Crystal & Symmetry & Functional & Interband part of Im ε(ω) at a photon energy of 0.5 eV & Interband part of Im ε(ω) at a photon energy of 0.75 eV & Interband part of Im ε(ω) at a photon energy of 1 eV & Interband part of Im ε(ω) at a photon energy of 1.25 eV & Interband part of Im ε(ω) at a photon energy of 1.5 eV & Interband part of Im ε(ω) at a photon energy of 2 eV \\
\hline
Mg$_2$AuGe & No. 123 & DFT (r2SCAN) & 60 & 46 & 27 & 18 & 11 & 4.8 \\